r2SCAN run on CaNdAlO4 [I4mm] (remark: 4f moments left out) finished: total magnetic moment = 0.00 μB/formula unit
r2SCAN+rVV10 run on Ra3GeO [P63/mmc] finished: total magnetic moment = 0.00 μB/formula unit